DFT results

formula, space group, functional, computed direct gap Eg^dir [eV], computed band-gap energy (incl. SOC) [eV], computed smallest direct gap including spin–orbit coupling (SOC) [eV]
monoclinic CuAlI2Br2, C2, HSE06 hybrid DFT, 3.96, 3.81, 3.83